Computed values

| formula | symmetry | method | magnetic moment per formula unit [μB] |
|---|---|---|---|
| Ba2YWO6 | P42/m | r2SCAN+U | 1.0 |